First-principles data

crystal  symmetry  method  remark  result
uranium vanadium oxide (UV<sub>2</sub>O<sub>6</sub>)  C2/m  PBEsol+SOC  another spin order may be lower  net moment per formula unit 3.73 μB
ruarsite (RuAsS)  P21/c  r²SCAN  -  net magnetic moment 0.00 μB/formula unit
Sn<sub>7</sub>RhGa<sub>15</sub>PdO<sub>40</sub>  P1  r2SCANh  -  total spin moment per formula unit 0.00 μB
zinc scandium niobium nitride (ZnScNb<sub>2</sub>N<sub>5</sub>)  C2/m  r²SCAN  -  net moment per formula unit 0.00 μB
MoRhCo2  P3m1  DFT-LDA  another spin order may be lower  magnetic moment 2.82 μB per formula unit
rubidium iridium silicide (RbIrSi)  P4/nmm  optB86b-vdW  -  total magnetic moment per formula unit 0.00 μB
TlKCN<sub>2</sub>  Cm  r²SCAN  -  magnetic moment 0.00 μB/formula unit
V3SBr7  Cm  r2SCAN+U+rVV10  -  magnetic moment 6.00 μB/formula unit
Sc2GeSe  Cmcm  r²SCAN  -  net magnetic moment 0.00 μB/formula unit
ScW4B  Pmmn  r²SCAN  -  magnetic moment 0.00 μB per formula unit
Bi<sub>2</sub>TeO<sub>6</sub>  Cmce  r²SCAN  -  magnetic moment 0.00 μB per formula unit
Mg-Pd-In compound MgPd<sub>14</sub>In  P4/mmm  r²SCAN  -  net magnetic moment 0.00 μB per formula unit
barium chromium aluminum oxide (BaCrAlO<sub>4</sub>)  C2  r²SCAN  another spin order may be lower  magnetic moment per formula unit 3.00 μB
Ni-Pt-Pd-Tl compound NiPtPd<sub>4</sub>Tl<sub>2</sub>  Cmmm  GGA-PBEsol  another spin order may be lower  net moment per formula unit 0.79 μB
Bi<sub>6</sub>NiY<sub>5</sub>La<sub>2</sub>SrS<sub>2</sub>  R3m  r2SCAN+rVV10  -  total spin moment 0.00 μB per formula unit
Gd-Pd-Pb compound GdPdPb  P-62m  GGA-PBE  -  magnetic moment per formula unit 0.00 μB